Simulation summary

Within r2SCAN meta-GGA, orthorhombic sodium palladium sulfide (Na2Pd3S4) (space group Immm, #71) is found to have a ΔH_f of -0.77 eV/atom.
Within r2SCAN meta-GGA, Au3Cd (space group Pm-3m) is found to have a mass density of 16.21 g/cm³, an energy relative to competing phases of -5 meV atom⁻¹, a cohesion energy of 2.99 eV/atom and a DOS(E_F) of 0.29 per eV per atom.